| compound | symmetry | functional | result |
|---|---|---|---|
| Co2Tl2O3 | P43212, #96 | PBE+U | cell volume V (Z = 4) 446.9 Å³ |
| IrNaS2 | P63/mmc, #194 | r2SCAN+rVV10 | cell volume V (8 atoms) 144.0 Å³ |
| GaMgLiO3 | Cmc21, #36 | r2SCAN+rVV10 | cell volume V (Z = 4) 263.0 Å³; volume per atom 10.96 Å³ |
| Pd5Au3 | Cmmm | DFT-r2SCAN | cell volume V 253.9 Å³; number of atoms in the cell 16; volume per atom 15.87 Å³ |
| GaAl2B6 | R-3m, #166 | DFT-r2SCAN | cell volume V (hexagonal axes, Z = 3) 237.0 Å³ |
| Na3BaSr2P3 | Amm2 | PBE+D3 | cell volume V 473.9 Å³; number of formula units Z 2 |
| Ga4Hf | Im-3m, #229 | DFT-PBEsol | cell volume V 236.6 Å³; number of formula units Z 2; volume per atom 23.66 Å³ |
| MgCu5 | R32, #155 | DFT-HSE06 | cell volume V (hexagonal axes, 18 atoms) 233.6 Å³ |
| Ca4Al5Si6 | Cmc21 | DFT-r2SCAN | cell volume V (Z = 4) 1251 Å³ |
| W4Ge3 | I4/mmm | DFT-r2SCAN | cell volume V (Z = 2) 213.5 Å³; volume per atom 15.25 Å³ |
| PbP | Pmma, #51 | DFT-r2SCAN | cell volume V 114.1 Å³; number of formula units Z 2 |
| Ni10NbCa | Pmmm, #47 | DFT-r2SCAN | cell volume V 152.0 Å³; number of atoms in the cell 12 |
| ZnPd2Ta | P4/mmm, #123 | r2SCAN+rVV10 | cell volume V 59.65 Å³; number of atoms in the cell 4 |
| GaCu3Ni9V3 | P21/m, #11 | DFT-r2SCAN | cell volume V 356.8 Å³; number of formula units Z 2 |
| La2O3 (lanthanum oxide) | Pnma, #62 | DFT-r2SCAN | cell volume V 315.8 Å³; number of formula units Z 4 |
| In2SnTe4 | R-3m, #166 | DFT (LDA) | cell volume V (hexagonal axes, Z = 3) 628.3 Å³; volume per atom 29.92 Å³ |
| Al8N5P3 | P3m1, #156 | DFT-r2SCAN | cell volume V (Z = 1) 218.7 Å³ |
| ZrCa6Se8 | Fm-3m, #225 | r2SCAN+rVV10 | cell volume V (Z = 4) 1610 Å³; volume per atom 26.83 Å³ |
| Al2NiMn | I4/mmm, #139 | DFT-r2SCAN | cell volume V 101.9 Å³; number of formula units Z 2; volume per atom 12.74 Å³ |
| WIrRh | P21/m | DFT-PBEsol | cell volume V 85.71 Å³; number of formula units Z 2 |
| SnCdPb2Se4 | P2/m, #10 | DFT-HSE06 | cell volume V (8 atoms) 217.5 Å³ |
| BiCu2CsCl6 | R-3, #148 | DFT (LDA) | cell volume V (hexagonal axes, 30 atoms) 915.9 Å³ |
| Re3RbBr10 | C2/m, #12 | r2SCAN+rVV10 | cell volume V (Z = 4) 1627 Å³ |
| FeCuLuBaO5 | P4mm, #99 | r2SCAN+U | cell volume V 114.4 Å³; number of formula units Z 1 |
| FeVO2F4 | P31 | PBE+U | cell volume V (Z = 3) 325.4 Å³ |
| Pd2GeSi | P21/m | DFT-PBEsol | cell volume V 121.5 Å³; number of atoms in the cell 8; volume per atom 15.19 Å³ |
| AlN (aluminum nitride) | Pa-3, #205 | MACE-MPA-0 (machine-learned potential) | cell volume V (16 atoms) 161.7 Å³; volume per atom 10.11 Å³ |
| NiZnP2S6 | Cc, #9 | r2SCAN+rVV10 | cell volume V (40 atoms) 766.0 Å³ |
| RhLaCa2Sr | P4/mmm, #123 | DFT-r2SCAN | cell volume V (5 atoms) 185.3 Å³; volume per atom 37.06 Å³ |
| chalcopyrite CuGaSe2 | I-42d | DFT-PBE | cell volume V (16 atoms) 362.3 Å³; volume per atom 22.64 Å³ |
| TaWSi2 | P4/mmm | DFT-PBEsol | cell volume V (4 atoms) 64.26 Å³; volume per atom 16.07 Å³ |
| Al3Rh | Cmcm, #63 | DFT-r2SCAN | cell volume V (16 atoms) 230.6 Å³ |